* Sr₆ZrO₈ (space group Fm3̄m), F at the O position (F(O)), site 24e at 0.21 0 0: r²SCAN with HSE06 band edges (remark: further charges may be stable) no-phonon line energy for hole trapping by the defect in charge state 0 4.91 eV, relaxation energy E_rel (hole capture, initial charge 0) 1.00 eV, mean phonon energy ħω for hole capture at q = 0 58 meV, lower bound on the Huang–Rhys factor S for hole capture in charge state 0 17.2, ΔEb (classical, nonradiative hole capture, q = 0) 3.80 eV, vertical emission energy for radiative hole capture by the 0 state 3.91 eV
* rhombohedral BiAlO₃ (space group R3c), N at the O position (N(O)): r²SCAN with HSE06 band edges zero-phonon line (ZPL) for electron capture at q = 0 2.53 eV, Franck-Condon shift dFC for capture of an electron by a center of charge 0 0.84 eV, average phonon energy for electron capture in charge state 0 54 meV, S (Huang–Rhys, lower bound) for e⁻ capture at q = 0 15.5, classical NMP barrier (e⁻ capture, initial charge state 0) 0.86 eV, luminescence peak if a centre of charge 0 captures an electron radiatively 1.69 eV
* PZT 75/25 (space group P1), N at the O position (N(O)), site 1a at 0.03 0.38 0.02: r²SCAN with HSE06 band edges (remark: further charges may be stable) zero-phonon line (ZPL) for electron capture at q = 0 2.89 eV, Franck-Condon shift dFC for capture of an electron by a center of charge 0 0.87 eV, average phonon energy for electron capture in charge state 0 50 meV, classical NMP barrier (e⁻ capture, initial charge state 0) 1.16 eV, luminescence peak if a centre of charge 0 captures an electron radiatively 2.01 eV, luminescence band width at 300 K for capture of an electron by the defect with charge 0 0.57 eV
* CaAlTaO5 (space group C2/c), N on O's site, site 4e at 0 0.07 0.25: r²SCAN with HSE06 band edges (remark: further charges may be stable) zero-phonon line (ZPL) for electron capture at q = 0 3.33 eV, Franck-Condon shift dFC for capture of an electron by a center of charge 0 1.64 eV, average phonon energy for electron capture in charge state 0 57 meV, S (Huang–Rhys, lower bound) for e⁻ capture at q = 0 29.0, luminescence peak if a centre of charge 0 captures an electron radiatively 1.69 eV
* quartz-type gallium(III) phosphate, Mg at the Ga position (Mg(Ga)): r²SCAN with HSE06 band edges (remark: further charges may be stable) zero-phonon line (ZPL) for electron capture at q = 0 4.44 eV, Franck-Condon shift dFC for capture of an electron by a center of charge 0 1.43 eV, average phonon energy for electron capture in charge state 0 87 meV, S (Huang–Rhys, lower bound) for e⁻ capture at q = 0 16.3, classical NMP barrier (e⁻ capture, initial charge state 0) 1.59 eV, luminescence peak if a centre of charge 0 captures an electron radiatively 3.02 eV
* ordered Hf₀.₅Ti₀.₅O₂ (space group P1̄), Al at the Hf position (Al(Hf)): r²SCAN with HSE06 band edges zero-phonon line (ZPL) for electron capture at q = 0 3.97 eV
* YPS (space group Pnma), vacant P site (Vac(P)): r²SCAN with HSE06 band edges no-phonon line energy for hole trapping by the defect in charge state -1 0.45 eV, relaxation energy E_rel (hole capture, initial charge -1) 0.21 eV, mean phonon energy ħω for hole capture at q = -1 21 meV, lower bound on the Huang–Rhys factor S for hole capture in charge state -1 10.2, ΔEb (classical, nonradiative hole capture, q = -1) 0.07 eV
* rhombohedral barium metatitanate, interstitial Cu atom (Cuᵢ): r²SCAN with HSE06 band edges (remark: further charges may be stable) no-phonon line energy for hole trapping by the defect in charge state +1 2.59 eV, relaxation energy E_rel (hole capture, initial charge +1) 1.60 eV, vertical emission energy for radiative hole capture by the +1 state 0.99 eV, full width at half maximum of the emission band at 300 K for hole capture at charge +1 0.74 eV
* NdBi₂O₄Br (space group P4/mmm), vacant Nd site (Vac(Nd)): r²SCAN with HSE06 band edges (remark: further charges may be stable) zero-phonon line (ZPL) for electron capture at q = -2 1.18 eV, Franck-Condon shift dFC for capture of an electron by a center of charge -2 1.04 eV, average phonon energy for electron capture in charge state -2 36 meV, S (Huang–Rhys, lower bound) for e⁻ capture at q = -2 28.5, classical NMP barrier (e⁻ capture, initial charge state -2) 0.00 eV
* Ba₂HfO₄ (space group I4/mmm), K at the Ba position (K(Ba)): r²SCAN with HSE06 band edges zero-phonon line (ZPL) for electron capture at q = 0 4.04 eV, Franck-Condon shift dFC for capture of an electron by a center of charge 0 1.08 eV, average phonon energy for electron capture in charge state 0 42 meV, S (Huang–Rhys, lower bound) for e⁻ capture at q = 0 25.9, classical NMP barrier (e⁻ capture, initial charge state 0) 2.03 eV, luminescence peak if a centre of charge 0 captures an electron radiatively 2.96 eV
* LiMg₄Os₂H₁₃ (space group P6₃/mmc), vacant H site (Vac(H)), site 2b at 0 0 0.25: r²SCAN with HSE06 band edges (remark: further charges may be stable) no-phonon line energy for hole trapping by the defect in charge state 0 3.16 eV, relaxation energy E_rel (hole capture, initial charge 0) 1.16 eV, mean phonon energy ħω for hole capture at q = 0 50 meV, lower bound on the Huang–Rhys factor S for hole capture in charge state 0 23.4, ΔEb (classical, nonradiative hole capture, q = 0) 0.85 eV, vertical emission energy for radiative hole capture by the 0 state 1.99 eV
* brannerite-type zinc metavanadate (space group C2/m), Ho at the Zn position (Ho(Zn)): r²SCAN with HSE06 band edges (remark: further charges may be stable) no-phonon line energy for hole trapping by the defect in charge state 0 2.82 eV, relaxation energy E_rel (hole capture, initial charge 0) 0.65 eV, mean phonon energy ħω for hole capture at q = 0 84 meV, ΔEb (classical, nonradiative hole capture, q = 0) 1.80 eV, vertical emission energy for radiative hole capture by the 0 state 2.17 eV, full width at half maximum of the emission band at 300 K for hole capture at charge 0 0.57 eV
* silicon(IV) oxide (space group C222₁), interstitial Cu atom (Cuᵢ): r²SCAN with HSE06 band edges no-phonon line energy for hole trapping by the defect in charge state 0 5.38 eV, relaxation energy E_rel (hole capture, initial charge 0) 1.62 eV, vertical emission energy for radiative hole capture by the 0 state 3.76 eV, full width at half maximum of the emission band at 300 K for hole capture at charge 0 0.76 eV
* SrLaMgTaO₆ (space group Pc), Ca at the La position (Ca(La)): r²SCAN with HSE06 band edges zero-phonon line (ZPL) for electron capture at q = 0 4.83 eV, Franck-Condon shift dFC for capture of an electron by a center of charge 0 1.41 eV, average phonon energy for electron capture in charge state 0 51 meV, S (Huang–Rhys, lower bound) for e⁻ capture at q = 0 27.6, classical NMP barrier (e⁻ capture, initial charge state 0) 2.07 eV, luminescence peak if a centre of charge 0 captures an electron radiatively 3.42 eV
* SrSi₆N₈ (space group Imm2), vacant Si site (Vac(Si)), site 4d at 0 0.37 0.49: r²SCAN with HSE06 band edges zero-phonon line (ZPL) for electron capture at q = -1 2.66 eV, Franck-Condon shift dFC for capture of an electron by a center of charge -1 0.82 eV, average phonon energy for electron capture in charge state -1 87 meV, S (Huang–Rhys, lower bound) for e⁻ capture at q = -1 9.5, classical NMP barrier (e⁻ capture, initial charge state -1) 1.02 eV, luminescence peak if a centre of charge -1 captures an electron radiatively 1.83 eV
* orthorhombic scandium(III) molybdate, Nb at the Mo position (Nb(Mo)), site 8d at 0.14 0.4 0.38: r²SCAN with HSE06 band edges zero-phonon line (ZPL) for electron capture at q = 0 3.88 eV